Simulation summary

Fe2AlSi (Fm-3m) | r2SCAN | unit cell volume (16 atoms): 170.9 Å³
AlGa2P2Sb (Cm) | SOGGA | unit-cell volume (Z = 2): 270.0 Å³
Ag$_2$LaSrSi$_2$ (P$\bar{3}$m1, No. 164) | MS-PBEl | cell volume: 147.5 Å³ | number of atoms in the cell: 6
Zn$_3$Pt (P6$_3$/mmc, No. 194) | OFR2 | volume of the conventional unit cell: 110.7 Å³ | number of atoms in the cell: 8
PdTaTe$_4$ (Cm, No. 8) | r2SCAN+rVV10 | cell volume V (12 atoms): 320.0 Å³
WCoCa$_2$O$_6$ (Fm$\bar{3}$m, No. 225) | PBEsol (remark: doubtful: the cell isn't fully relaxed) | unit cell volume (Z = 4): 466.1 Å³
LiGaSeS (I212121) | HSE06 | unit cell volume (16 atoms): 346.1 Å³
ZnY$_2$Ge$_2$ (P4/mbm, No. 127) | PBEsol | conventional cell volume: 204.6 Å³ | number of formula units Z: 2
Mn$_2$STe (Pmc2$_1$, No. 26) | r2SCAN | cell volume V: 216.3 Å³ | number of formula units Z: 2
NiCo$_2$W (P4/mmm, No. 123) | vdW-DF-C09 | volume of the conventional unit cell: 45.42 Å³ | number of atoms in the cell: 4 | volume per atom: 11.36 Å³
Ga3PAsSb (Imm2) | PET-OMat-S (machine-learned potential) | conventional cell volume (Z = 2): 297.2 Å³
Ga$_6$Mn$_5$ (Immm, No. 71) | r2SCAN | unit cell volume (22 atoms): 320.6 Å³
cesium fluoride (CsF) (P6$_3$/mmc, No. 194) | PBE+SOC | unit cell volume: 133.3 Å³ | number of atoms in the cell: 4
HfZr2SiO8 (C2/m) | PBEsol | conventional cell volume (24 atoms): 272.1 Å³
ordered Ga$_{0.2}$Al$_{0.8}$N (R3m, No. 160) | PET-OMat-S (machine-learned potential) | volume of the unit cell (hexagonal axes, 30 atoms): 326.2 Å³
NbSe (P-6m2) | PBEsol | unit cell volume (Z = 1): 34.65 Å³
PdSiTe (F-43m) | r2SCAN | conventional cell volume: 255.2 Å³ | number of atoms in the cell: 12 | volume per atom: 21.26 Å³
Sn2O3 (C2/m) | r2SCAN+rVV10 | conventional cell volume (Z = 4): 312.8 Å³ | volume per atom: 15.64 Å³
rock-salt tin monophosphide | HSE06 | conventional cell volume (8 atoms): 169.4 Å³ | volume per atom: 21.17 Å³
TaSeS (P-3m1) | r2SCAN+rVV10 | unit cell volume (Z = 2): 125.5 Å³ | volume per atom: 20.91 Å³
pyrite-type lead dioxide (Pa$\bar{3}$, No. 205) | PBEsol | conventional cell volume: 155.4 Å³ | number of atoms in the cell: 12 | volume per atom: 12.95 Å³
ZrCrTe$_4$ (P2/m, No. 10) | rev-vdW-DF2 | unit cell volume: 166.1 Å³ | number of atoms in the cell: 6 | volume per atom: 27.69 Å³
BiAuIn$_2$ (F$\bar{4}$3m, No. 216) | r2SCAN | cell volume V: 406.5 Å³ | number of formula units Z: 4
HfAg$_2$Cs$_2$S$_4$ (C222, No. 21) | HSE06 | volume of the conventional unit cell: 540.7 Å³ | number of formula units Z: 2